Computed values

Rh6PdPt (C2/m); DFT (r2SCAN); hull distance 39 meV atom⁻¹; cohesion energy 5.28 eV/atom; total DOS at the Fermi energy 1.38 per eV per atom; band-structure Sommerfeld coefficient γ_band 26.00 mJ/(mol K²); ρ 13.58 g cm⁻³; ΔHf (incl. SOC) 0.022 eV/atom
SrPdCuP2 (I-4m2); DFT (r2SCAN); hull distance 6 meV atom⁻¹; cohesion energy 4.09 eV/atom; total DOS at the Fermi energy 0.23 per eV per atom; band-structure Sommerfeld coefficient γ_band 2.65 mJ/(mol K²); ρ 6.20 g cm⁻³
TiTaFe2Ir2Al2 (P-4m2); DFT (r2SCAN); hull distance 5 meV atom⁻¹; cohesion energy 6.12 eV/atom; total DOS at the Fermi energy 0.25 per eV per atom; band-structure Sommerfeld coefficient γ_band 4.80 mJ/(mol K²); ρ 11.74 g cm⁻³; ΔHf (incl. SOC) -0.690 eV/atom
V4ZnC3 (P63/mmc); DFT (r2SCAN); hull distance 47 meV atom⁻¹; cohesion energy 5.89 eV/atom; total DOS at the Fermi energy 0.41 per eV per atom; band-structure Sommerfeld coefficient γ_band 7.68 mJ/(mol K²); ρ 6.12 g cm⁻³
Sc2PTe (R3m); DFT (r2SCAN); hull distance 78 meV atom⁻¹; cohesion energy 4.97 eV/atom; total DOS at the Fermi energy 0.53 per eV per atom; band-structure Sommerfeld coefficient γ_band 5.04 mJ/(mol K²); ρ 4.70 g cm⁻³; ΔHf (incl. SOC) -1.534 eV/atom
MgAu2Sb (P4/mmm); DFT (r2SCAN); hull distance 150 meV atom⁻¹; cohesion energy 3.01 eV/atom; total DOS at the Fermi energy 0.28 per eV per atom; band-structure Sommerfeld coefficient γ_band 2.60 mJ/(mol K²); ρ 11.23 g cm⁻³; ΔHf (incl. SOC) -0.238 eV/atom
Sr4AgZn3 (#25); DFT (r2SCAN); hull distance 5 meV atom⁻¹; cohesion energy 2.03 eV/atom; total DOS at the Fermi energy 0.78 per eV per atom; band-structure Sommerfeld coefficient γ_band 14.64 mJ/(mol K²); ρ 4.31 g cm⁻³
LiSrTlSn (#160); DFT (r2SCAN); hull distance 0.0 meV atom⁻¹; cohesion energy 2.72 eV/atom; total DOS at the Fermi energy 0.22 per eV per atom; band-structure Sommerfeld coefficient γ_band 2.08 mJ/(mol K²); ρ 6.07 g cm⁻³; ΔHf (incl. SOC) -0.558 eV/atom